compound	symmetry	method	remark	result
Rh2Al	Cmcm	r2SCAN	-	orbital-resolved DOS at EF for Rh 4d (eV⁻¹ per Rh atom) 0.89; orbital-resolved DOS at EF for Al 3p (eV⁻¹ per Al atom) 0.11
TlMnSe2	R-3m	r2SCAN	-	mean atoms-in-molecules (AIM) charge on Tl 0.53 e; mean atoms-in-molecules (AIM) charge on Mn 1.19 e; mean atoms-in-molecules (AIM) charge on Se -0.86 e
Rb2LaScSe4	P2/m	HSE06	-	calculated direct gap Eg^dir 2.53 eV; calculated fundamental gap including spin–orbit effects 2.39 eV; calculated direct gap Eg,dir with spin-orbit coupling included 2.41 eV
Bi2Ge2Te5	R3m	r²SCAN+SOC	The undoped crystal's own electrons and holes change the coefficient by 10 μV/K or more up to 10¹⁹ per cm³ at 300 K, up to 10²⁰ at 600 K and up to 10²⁰ at 900 K, and the second set's often at heavier doping and lower temperature too. Those values, of which some even have their sign reversed, hang on the overlap, and on giving electrons and holes the same relaxation time. r2SCAN can close a real gap. HSE06 gives these bands no gap	intrinsic a-axis thermopower at 300 K 49 μV K⁻¹; intrinsic a-axis thermopower at 600 K -1 μV K⁻¹; intrinsic a-axis thermopower at 900 K -29 μV K⁻¹